Computed values

Task: estimate the HSE result for monoclinic tungsten(IV) telluride (space group No. 12).
Answer: calculated band gap 0.0 eV
Experiment gives WTe2 (1T', 6-layer polytype) a band gap of 0.06 eV (quantum spin Hall monolayer on bilayer graphene/6H-SiC, scanning tunneling spectroscopy).

Task: estimate the N12 result for orthorhombic barium monosilicide (space group No. 74).
Answer: density of states within about 0.2 eV of the Fermi level 0.370 states/eV per atom and mean Fermi velocity 4.984 10⁵ m/s

Task: estimate the r²SCAN result for the (113) surface of Y2O2(CN2) (space group Fmmm).
Answer: surface energy 0.7 J/m2

Task: estimate the r2SCAN+U result for monoclinic Ti3Cu2O8 (space group No. 12).
Answer: bulk modulus 143 GPa

Task: estimate the r²SCAN result for PtIn5 (space group I4/mcm).
Answer: interband ε2 (0.5 eV) 47, interband ε2 (0.75 eV) 66, interband ε2 (1 eV) 65, interband ε2 (1.25 eV) 59, interband ε2 (1.5 eV) 57 and interband ε2 (2 eV) 38

Q: What does r²SCAN give for C14 Os2Ho?
A: The volume is 18 Å³/atom.

Q: What does r2SCAN, from the optical spectrum give for hexagonal Mn2Si (space group No. 194)?
A: The plasma energy of the free electrons is 4.39 eV.

Q: What does r²SCAN give for orthorhombic Zr5Si2As2 (space group No. 64)?
A: The density is 6.40 g/cm³, the energy above competing phases is -31 meV/atom, the cohesive energy is 5.97 eV/atom and the states at Fermi level is 0.31 per eV per atom.

Q: What does r²SCAN give for tetragonal AuAg2Mg (space group No. 119)?
A: The mean Bader basin volume (Mg) is 5.9 Å³, the mean Bader basin volume (Ag) is 19.5 Å³ and the mean Bader basin volume (Au) is 24.5 Å³.

Q: What does r2SCAN+rVV10 give for YbY2Se4 (space group Pnma)?
A: The mean Bader charge (Yb) is 1.56 e, the mean Bader charge (Y) is 1.95 e and the mean Bader charge (Se) is -1.36 e.

Q: What does HSE give for tetragonal Fe2CrCSn (space group No. 123) (-1.5% [001] uniaxial strain) (remark: doubtful; without LO-TO splitting)?
A: The top optical phonon is 582 cm-1.

Task: estimate the r²SCAN result for tetragonal VTi2Mg (space group No. 123).
Answer: plasma frequency 2.64 eV, rms Fermi velocity 2.81 ×10⁵ m/s, resistivity times mean free path 21.0 ×10⁻¹⁶ Ω m², lowest plasma frequency 2.04 eV, highest plasma frequency 2.90 eV and resistivity times mean free path along best axis 17.5 ×10⁻¹⁶ Ω m²

Task: estimate the rVV10 result for rhombohedral ZnSb2Te (space group No. 160).
Answer: volume 33 Å³/atom

Task: estimate the r²SCAN result for orthorhombic CoTa (space group No. 62).
Answer: sizes of spin moments (with spin-orbit coupling, Co) 0.97 μB

Q: What does r²SCAN give for orthorhombic BaNH11B2 (space group No. 62)?
A: The electrons per atom (filled shells, H 1s) is 0.9 and the band centre from the valence band top (filled shells, H 1s) is -2.64 eV.

Task: estimate the GGA-PBEsol result for Ba3OS2 (space group P-3m1) (P-3m1 order with 17% unlike pairs).
Answer: energy relative to the P-3m1 order with 33% unlike pairs -0.754 meV/atom